First-principles data

barium zirconium borate (BaZr(BO3)2) (R-3) by hybrid DFT (HSE06) → cell volume (hexagonal axes, Z = 3) 395.7 Å³